First-principles data

PBEsol run on rhombohedral BaPtZn2 [R-3m] finished: density of states within about 0.2 eV of the Fermi energy = 0.547 states/eV per atom, avg. Fermi velocity vF = 5.083 10⁵ m/s, Voigt–Reuss–Hill shear modulus = 18.13 GPa, E_Hill = 49.55 GPa, c11 = 132.8 GPa, c12 = 67.15 GPa